DFT results

Calculations on a (001) slab of antimonselite (Sb2Se3) (Se termination above Sb, from the bulk band edges) with HSE06 hybrid DFT yield a surface EA of 4.41 eV. In experiments on Sb2Se3 (Pnma), the surface electron affinity is 4.15 eV.
Calculations on the (11-20) surface of YTlGeBr6 (P312) (7.2 Å film) with DFT-LDA yield a surface EA of 3.66 eV.
Calculations on the BiNbO4(11-1) surface (C2/c, monoclinic) (O (out of BiO) termination above Bi (out of BiO) and O, from the bulk band edges) with r2SCAN meta-GGA yield a surface EA of 3.66 eV.
Calculations on the (01-15) surface of Hf2Ru3Sb2 (R3m) (ending in Sb over Ru, from the bulk band edges) with r2SCAN meta-GGA yield a surface EA of 3.41 eV.